Calculated properties

* Hf₂ZrRu (space group P4/mmm): DFT (r2SCAN) ω_p 4.79 eV, Fermi velocity v_F (rms) 4.65 ×10⁵ m/s, product of resistivity and mean free path 10.4 ×10⁻¹⁶ Ω m², minimum unscreened plasma frequency 3.95 eV, largest principal value of ω_p 5.16 eV, ρλ along the most favorable axis 8.93 ×10⁻¹⁶ Ω m²
* AgTa₂S₄ (space group P3m1): r2SCAN+rVV10 ω_p 2.55 eV, Fermi velocity v_F (rms) 3.68 ×10⁵ m/s, product of resistivity and mean free path 28.2 ×10⁻¹⁶ Ω m², minimum unscreened plasma frequency 0.61 eV, largest principal value of ω_p 3.10 eV, ρλ along the most favorable axis 19.2 ×10⁻¹⁶ Ω m²
* ordered In₀.₅Ga₀.₅ (space group C2/m): DFT (r2SCAN) ω_p 8.92 eV, Fermi velocity v_F (rms) 13.3 ×10⁵ m/s, product of resistivity and mean free path 8.62 ×10⁻¹⁶ Ω m², minimum unscreened plasma frequency 8.37 eV, largest principal value of ω_p 9.54 eV, ρλ along the most favorable axis 7.86 ×10⁻¹⁶ Ω m²
* Ca₂MgAg₄Ga₃ (space group P4̄m2): DFT (r2SCAN) ω_p 5.78 eV, Fermi velocity v_F (rms) 7.40 ×10⁵ m/s, product of resistivity and mean free path 11.4 ×10⁻¹⁶ Ω m², minimum unscreened plasma frequency 5.31 eV, largest principal value of ω_p 6.00 eV, ρλ along the most favorable axis 10.4 ×10⁻¹⁶ Ω m²
* Zn2Ga5Al2 (space group Ima2): DFT (r2SCAN) ω_p 6.14 eV, Fermi velocity v_F (rms) 8.88 ×10⁵ m/s, product of resistivity and mean free path 12.4 ×10⁻¹⁶ Ω m², minimum unscreened plasma frequency 5.40 eV, largest principal value of ω_p 6.88 eV, ρλ along the most favorable axis 10.3 ×10⁻¹⁶ Ω m²
* YPt₂In₂ (space group P4/nmm): DFT (r2SCAN) ω_p 4.31 eV, Fermi velocity v_F (rms) 5.90 ×10⁵ m/s, product of resistivity and mean free path 16.3 ×10⁻¹⁶ Ω m², minimum unscreened plasma frequency 2.52 eV, largest principal value of ω_p 4.97 eV, ρλ along the most favorable axis 12.2 ×10⁻¹⁶ Ω m²
* SrNiIn₅ (space group P4/mmm): DFT (r2SCAN) ω_p 5.45 eV, Fermi velocity v_F (rms) 8.59 ×10⁵ m/s, product of resistivity and mean free path 15.1 ×10⁻¹⁶ Ω m², minimum unscreened plasma frequency 4.83 eV, largest principal value of ω_p 5.74 eV, ρλ along the most favorable axis 13.7 ×10⁻¹⁶ Ω m²
* Ti₁₀Sn₃Sb₃ (space group P6̄2m): DFT (r2SCAN) ω_p 1.85 eV, Fermi velocity v_F (rms) 2.26 ×10⁵ m/s, product of resistivity and mean free path 34.8 ×10⁻¹⁶ Ω m², minimum unscreened plasma frequency 1.36 eV, largest principal value of ω_p 2.56 eV, ρλ along the most favorable axis 19.2 ×10⁻¹⁶ Ω m²
* Ta₃Zn₂N (space group P4₁32): DFT (r2SCAN) ω_p 1.83 eV, Fermi velocity v_F (rms) 3.42 ×10⁵ m/s, product of resistivity and mean free path 51.5 ×10⁻¹⁶ Ω m²
* ScCoSn (space group P4/nmm): DFT (r2SCAN) ω_p 2.57 eV, Fermi velocity v_F (rms) 3.01 ×10⁵ m/s, product of resistivity and mean free path 25.4 ×10⁻¹⁶ Ω m², minimum unscreened plasma frequency 2.06 eV, largest principal value of ω_p 2.79 eV, ρλ along the most favorable axis 21.0 ×10⁻¹⁶ Ω m²
* Tm₂Fe₁₇C₃ (space group R3̄m): DFT (r2SCAN) ω_p 2.16 eV, Fermi velocity v_F (rms) 2.01 ×10⁵ m/s, product of resistivity and mean free path 24.3 ×10⁻¹⁶ Ω m², minimum unscreened plasma frequency 2.07 eV, largest principal value of ω_p 2.33 eV, ρλ along the most favorable axis 22.4 ×10⁻¹⁶ Ω m²
* Nb₂IrPd₂ (space group Immm): DFT (r2SCAN) ω_p 5.56 eV, Fermi velocity v_F (rms) 4.76 ×10⁵ m/s, product of resistivity and mean free path 8.15 ×10⁻¹⁶ Ω m², minimum unscreened plasma frequency 3.08 eV, largest principal value of ω_p 7.09 eV, ρλ along the most favorable axis 5.29 ×10⁻¹⁶ Ω m²
* Sr₂Au₄In₂Al (space group I4/mmm): DFT (r2SCAN) ω_p 5.92 eV, Fermi velocity v_F (rms) 9.47 ×10⁵ m/s, product of resistivity and mean free path 13.8 ×10⁻¹⁶ Ω m², minimum unscreened plasma frequency 5.61 eV, largest principal value of ω_p 6.49 eV, ρλ along the most favorable axis 11.8 ×10⁻¹⁶ Ω m²
* CrRu₆Al₅ (space group Cmmm): DFT (r2SCAN) ω_p 4.15 eV, Fermi velocity v_F (rms) 3.99 ×10⁵ m/s, product of resistivity and mean free path 13.0 ×10⁻¹⁶ Ω m², minimum unscreened plasma frequency 3.71 eV, largest principal value of ω_p 4.49 eV, ρλ along the most favorable axis 11.1 ×10⁻¹⁶ Ω m²
* Cu10Ge3 (space group P63/m): DFT (r2SCAN) ω_p 5.53 eV, Fermi velocity v_F (rms) 8.54 ×10⁵ m/s, product of resistivity and mean free path 14.2 ×10⁻¹⁶ Ω m², minimum unscreened plasma frequency 5.32 eV, largest principal value of ω_p 5.63 eV, ρλ along the most favorable axis 14.0 ×10⁻¹⁶ Ω m²
* Sc₁₂Cu₅Sn (space group Immm): DFT (r2SCAN) ω_p 1.29 eV, Fermi velocity v_F (rms) 1.51 ×10⁵ m/s, product of resistivity and mean free path 51.9 ×10⁻¹⁶ Ω m², minimum unscreened plasma frequency 1.03 eV, largest principal value of ω_p 1.45 eV, ρλ along the most favorable axis 43.3 ×10⁻¹⁶ Ω m²
* Pd₂AuBi (space group P4/mmm): DFT (r2SCAN) ω_p 5.20 eV, Fermi velocity v_F (rms) 7.73 ×10⁵ m/s, product of resistivity and mean free path 14.4 ×10⁻¹⁶ Ω m², minimum unscreened plasma frequency 5.03 eV, largest principal value of ω_p 5.52 eV, ρλ along the most favorable axis 12.3 ×10⁻¹⁶ Ω m²
* Ba2NiBiN (space group P4/mmm): r2SCAN+rVV10 ω_p 3.97 eV, Fermi velocity v_F (rms) 6.92 ×10⁵ m/s, product of resistivity and mean free path 23.2 ×10⁻¹⁶ Ω m², minimum unscreened plasma frequency 0.89 eV, largest principal value of ω_p 6.77 eV, ρλ along the most favorable axis 8.11 ×10⁻¹⁶ Ω m²
* YbPdSn₂ (space group Cmcm): DFT (r2SCAN) ω_p 3.88 eV, Fermi velocity v_F (rms) 5.26 ×10⁵ m/s, product of resistivity and mean free path 17.9 ×10⁻¹⁶ Ω m², minimum unscreened plasma frequency 3.82 eV, largest principal value of ω_p 3.92 eV, ρλ along the most favorable axis 17.8 ×10⁻¹⁶ Ω m²
* DyTl₃ (space group Pm3̄m): DFT (r2SCAN) ω_p 6.51 eV, Fermi velocity v_F (rms) 9.58 ×10⁵ m/s, product of resistivity and mean free path 11.9 ×10⁻¹⁶ Ω m²
* Sr4Pd2In3 (space group C2/m): DFT (r2SCAN) ω_p 2.96 eV, Fermi velocity v_F (rms) 4.76 ×10⁵ m/s, product of resistivity and mean free path 29.5 ×10⁻¹⁶ Ω m², minimum unscreened plasma frequency 2.39 eV, largest principal value of ω_p 3.72 eV, ρλ along the most favorable axis 19.6 ×10⁻¹⁶ Ω m²
* Hf3MnFe8 (space group R3m): DFT (r2SCAN) ω_p 2.75 eV, Fermi velocity v_F (rms) 3.20 ×10⁵ m/s, product of resistivity and mean free path 23.5 ×10⁻¹⁶ Ω m², minimum unscreened plasma frequency 2.43 eV, largest principal value of ω_p 2.89 eV, ρλ along the most favorable axis 21.8 ×10⁻¹⁶ Ω m²
* Zr₂Zn₂In (space group P4/mbm): DFT (r2SCAN) ω_p 2.66 eV, Fermi velocity v_F (rms) 3.44 ×10⁵ m/s, product of resistivity and mean free path 25.4 ×10⁻¹⁶ Ω m², minimum unscreened plasma frequency 2.33 eV, largest principal value of ω_p 3.21 eV, ρλ along the most favorable axis 17.2 ×10⁻¹⁶ Ω m²
* Ba₂IrZn (space group Amm2): DFT (r2SCAN) ω_p 3.21 eV, Fermi velocity v_F (rms) 4.48 ×10⁵ m/s, product of resistivity and mean free path 22.7 ×10⁻¹⁶ Ω m², minimum unscreened plasma frequency 1.99 eV, largest principal value of ω_p 4.30 eV, ρλ along the most favorable axis 13.6 ×10⁻¹⁶ Ω m²
* Ca₄Al (space group Ibam): DFT (r2SCAN) ω_p 3.36 eV, Fermi velocity v_F (rms) 4.01 ×10⁵ m/s, product of resistivity and mean free path 19.4 ×10⁻¹⁶ Ω m², minimum unscreened plasma frequency 2.47 eV, largest principal value of ω_p 4.13 eV, ρλ along the most favorable axis 13.9 ×10⁻¹⁶ Ω m²
* Y₂IrGe (space group P2₁/m): DFT (r2SCAN) ω_p 2.84 eV, Fermi velocity v_F (rms) 3.16 ×10⁵ m/s, product of resistivity and mean free path 21.1 ×10⁻¹⁶ Ω m², minimum unscreened plasma frequency 2.18 eV, largest principal value of ω_p 3.38 eV, ρλ along the most favorable axis 15.3 ×10⁻¹⁶ Ω m²
* LaYMg6 (space group P-6m2): DFT (r2SCAN) ω_p 2.50 eV, Fermi velocity v_F (rms) 2.63 ×10⁵ m/s, product of resistivity and mean free path 22.9 ×10⁻¹⁶ Ω m², minimum unscreened plasma frequency 2.46 eV, largest principal value of ω_p 2.52 eV, ρλ along the most favorable axis 22.6 ×10⁻¹⁶ Ω m²
* V₃Mn₂Fe (space group P4/mmm): DFT (r2SCAN) ω_p 4.47 eV, Fermi velocity v_F (rms) 4.38 ×10⁵ m/s, product of resistivity and mean free path 12.7 ×10⁻¹⁶ Ω m², minimum unscreened plasma frequency 4.43 eV, largest principal value of ω_p 4.56 eV, ρλ along the most favorable axis 12.5 ×10⁻¹⁶ Ω m²
* TaNbTe4 (space group P-6m2): r2SCAN+rVV10 ω_p 1.74 eV, Fermi velocity v_F (rms) 3.09 ×10⁵ m/s, product of resistivity and mean free path 52.8 ×10⁻¹⁶ Ω m², minimum unscreened plasma frequency 0.84 eV, largest principal value of ω_p 2.05 eV, ρλ along the most favorable axis 38.8 ×10⁻¹⁶ Ω m²
* Y₂Ni₅Cu₅ (space group Pmmm): DFT (r2SCAN) ω_p 3.97 eV, Fermi velocity v_F (rms) 4.79 ×10⁵ m/s, product of resistivity and mean free path 15.8 ×10⁻¹⁶ Ω m², minimum unscreened plasma frequency 3.83 eV, largest principal value of ω_p 4.08 eV, ρλ along the most favorable axis 15.3 ×10⁻¹⁶ Ω m²
* MgFe₄B₄ (space group P4₂/n): DFT (r2SCAN) ω_p 0.53 eV, Fermi velocity v_F (rms) 0.90 ×10⁵ m/s, product of resistivity and mean free path 175 ×10⁻¹⁶ Ω m², minimum unscreened plasma frequency 0.48 eV, largest principal value of ω_p 0.56 eV, ρλ along the most favorable axis 161 ×10⁻¹⁶ Ω m²
* VFeRuIr (space group Pmmm): DFT (r2SCAN) ω_p 4.45 eV, Fermi velocity v_F (rms) 4.01 ×10⁵ m/s, product of resistivity and mean free path 10.8 ×10⁻¹⁶ Ω m², minimum unscreened plasma frequency 3.97 eV, largest principal value of ω_p 4.99 eV, ρλ along the most favorable axis 8.54 ×10⁻¹⁶ Ω m²